Computed values

## LaTc2Si2B [P4/mmm]
r2SCAN results
volume of the unit cell: 96.78 Å³
number of atoms in the cell: 6

## CaZrN2 [R-3m, #166]
r2SCAN results
volume of the conventional unit cell (hexagonal axes): 159.3 Å³
number of atoms in the cell: 12
volume per atom: 13.28 Å³

## AgScP2S6 [P-31c, #163]
r2SCAN+rVV10 results
unit cell volume (Z = 2): 424.8 Å³
volume per atom: 21.24 Å³

## CuInAl [Fmmm, #69]
PBE results
volume of the conventional unit cell: 424.4 Å³
number of atoms in the cell: 24

## Ga2Al2P3As [Pmm2, #25]
PET-OMat-S (machine-learned potential) results
unit-cell volume: 172.3 Å³
number of atoms in the cell: 8

## Rb3La2UTe6 [C2/m, #12]
r2SCAN+rVV10 results
volume of the unit cell: 960.5 Å³
number of formula units Z: 2

## Ti2Rh [I4/mcm, #140]
optB88-vdW results
unit cell volume (12 atoms): 198.0 Å³

## K2Cr(BO3)2 [R-3m]
r2SCAN+rVV10 results
cell volume (hexagonal axes, Z = 3): 372.9 Å³
volume per atom: 11.30 Å³

## spinel MgAl2Se4
PBEsol results
unit-cell volume: 1235 Å³
number of atoms in the cell: 56

## Sc2ZrAuCu2Al3 [Amm2, #38]
r2SCAN+SOC results
volume of the conventional unit cell (Z = 2): 310.3 Å³

## Ru2IrCuAl2 [F222]
HSE06 results
conventional cell volume: 340.2 Å³
number of atoms in the cell: 24

## TiNbIn [I4mm, #107]
PBEsol results
unit cell volume (Z = 2): 109.9 Å³

## RbYTiO4 [I4mm, #107]
BLYP results
volume of the unit cell: 235.5 Å³
number of atoms in the cell: 14

## LaInS2 [Pmma, #51]
r2SCAN results
volume of the conventional unit cell (8 atoms): 204.1 Å³

## AgCrTe2 [R3m, #160]
r2SCAN results
unit cell volume (hexagonal axes, Z = 3): 316.1 Å³

## ZnCdHgO3 [C2/m, #12]
PBEsol results
unit-cell volume: 316.7 Å³
number of formula units Z: 4
volume per atom: 13.19 Å³

## Ba2UNiO6 [Fm-3m]
r2SCAN results
unit-cell volume: 578.3 Å³
number of formula units Z: 4

## Zr3SiC4 [P63mc, #186]
PBE results
volume of the conventional unit cell (Z = 2): 228.2 Å³

## wurtzite AlAs [P63mc]
GFN1-xTB (tight binding) results
unit cell volume (Z = 2): 86.76 Å³
volume per atom: 21.69 Å³

## CsLiPt8Cd2In13 [P-4m2, #115]
r2SCAN+rVV10 results
unit-cell volume (50 atoms): 1092 Å³
volume per atom: 21.84 Å³

## CuBe2AlO4 [P-3m1, #164]
r2SCAN+U results
volume of the conventional unit cell (Z = 1): 66.48 Å³
volume per atom: 8.310 Å³

## ikunolite (Bi4S3)
r2SCAN+rVV10 results
volume of the conventional unit cell (hexagonal axes, Z = 3): 598.3 Å³
volume per atom: 28.49 Å³

## Hf2CSn MAX phase [P63/mmc, #194]
PET-MAD-S 1.6 (machine-learned potential) results
volume of the conventional unit cell: 138.7 Å³
number of formula units Z: 2

## LuYIr6B3C [P-6m2]
SevenNet-l3i5 (machine-learned potential) results
volume of the conventional unit cell (12 atoms): 161.2 Å³